We ran B3LYP on Na2CdSnS4 [C2] and found that its conventional cell volume (Z = 2) is 449.1 Å³ and its volume per atom is 28.07 Å³.
We ran r²SCAN on Mg2Pd2H [Cmce] and found that its volume of the conventional unit cell is 267.0 Å³ and its number of atoms in the cell is 20.
When Y2MoTe3O12 [Pnma] is calculated with r2SCAN+rVV10, the unit-cell volume (Z = 4) is 1000 Å³ and the volume per atom is 13.89 Å³.
When NaHf3N4 [P63mc] is calculated with r²SCAN, the volume of the conventional unit cell (Z = 4) is 394.6 Å³ and the volume per atom is 12.33 Å³.
When LiMn6Ge4Bi2 [Amm2] is calculated with r²SCAN, the unit cell volume (Z = 2) is 468.5 Å³ and the volume per atom is 18.02 Å³.
We ran r²SCAN on AuCu3-type PuAl3 and found that its volume of the conventional unit cell is 75.78 Å³ and its number of formula units Z is 1.
We ran r2SCAN+rVV10 on Cu2SnC2 [Imm2] and found that its cell volume V is 284.1 Å³ and its number of atoms in the cell is 20.
We ran r2SCAN+rVV10 on Sc2Hf2N3 [C2/m] and found that its volume of the unit cell (Z = 2) is 183.8 Å³.